Computed values

MgPd12Ga3 (P4/mmm) was studied in DFT-r2SCAN, where its worst-axis ρ$_{0λ}$ equals 13.2 ×10⁻¹⁶ Ω m². Sc$_4$CoRu$_2$In (R$\bar{3}$m) was studied in DFT-r2SCAN, where its worst-axis ρ$_{0λ}$ equals 35.3 ×10⁻¹⁶ Ω m². Within DFT-r2SCAN, Zr$_2$Ru$_5$AlSi$_2$ (P4/mbm) is found to have a worst-axis ρ$_{0λ}$ of 59.7 ×10⁻¹⁶ Ω m². Within DFT-r2SCAN, ZrRuAl (Cmcm) is found to have a worst-axis ρ$_{0λ}$ of 18.3 ×10⁻¹⁶ Ω m². MoNiRh (Imm2) was studied in DFT-r2SCAN, where its worst-axis ρ$_{0λ}$ equals 15.7 ×10⁻¹⁶ Ω m². Within r2SCAN+rVV10, Co$_2$TaTe$_6$ (C2/m) is found to have a worst-axis ρ$_{0λ}$ of 174 ×10⁻¹⁶ Ω m². La$_2$LuSi$_2$ (P4/mbm) was studied in DFT-r2SCAN, where its worst-axis ρ$_{0λ}$ equals 27.1 ×10⁻¹⁶ Ω m². BiSnTe2 (Cmcm) was studied in r2SCAN+rVV10, where its worst-axis ρ$_{0λ}$ equals 21.2 ×10⁻¹⁶ Ω m². Within DFT-r2SCAN, CoNiSb (P4/nmm) is found to have a worst-axis ρ$_{0λ}$ of 27.1 ×10⁻¹⁶ Ω m². ScZn$_2$Ga (Cmcm) was studied in DFT-r2SCAN, where its worst-axis ρ$_{0λ}$ equals 37.1 ×10⁻¹⁶ Ω m². Ca$_2$IrPd$_3$Si$_4$ (P$\bar{4}$m2) was studied in DFT-r2SCAN, where its worst-axis ρ$_{0λ}$ equals 40.4 ×10⁻¹⁶ Ω m². Within r2SCAN+rVV10, Hf$_3$Te$_4$ (P6$_3$/m) is found to have a worst-axis ρ$_{0λ}$ of 94.3 ×10⁻¹⁶ Ω m². Within DFT-r2SCAN, ScRhGe (Ima2) is found to have a worst-axis ρ$_{0λ}$ of 128 ×10⁻¹⁶ Ω m². Within DFT-r2SCAN, Y$_3$Ni$_8$In (R3m) is found to have a worst-axis ρ$_{0λ}$ of 22.8 ×10⁻¹⁶ Ω m². Within DFT-r2SCAN, Mg$_4$AlB$_{10}$ (P6/mmm) is found to have a worst-axis ρ$_{0λ}$ of 16.0 ×10⁻¹⁶ Ω m². Mo3RuB3 (Cmcm) was studied in DFT-r2SCAN, where its worst-axis ρ$_{0λ}$ equals 14.2 ×10⁻¹⁶ Ω m².